Formula & Symmetry & Case & Method & Isotropic average of the lattice thermal conductivity tensor at room temperature (Boltzmann transport, r2SCAN meta-GGA) [W m⁻¹ K⁻¹] & Smallest principal value of the lattice thermal conductivity tensor at room temperature from the Boltzmann transport equation with r²SCAN [W m⁻¹ K⁻¹] & Lattice thermal conductivity anisotropy ratio κ$_{max}$/κ$_{min}$ at room temperature (BTE, r2SCAN) & Mean phonon Γ/ω at room temperature (r2SCAN BTE) [%] & Wave-like tunneling fraction of the lattice thermal conductivity at room temperature from the Boltzmann transport equation with r2SCAN [%] \\
\hline
Cu$_{2}$AuVSe$_{4}$ (copper gold vanadium selenide) & P3$_{1}$, no. 144 & temperature: 300 & Boltzmann equation in r2SCAN & 1.12 & 1.09 & 1.06 & 2.54 & 8.08 \\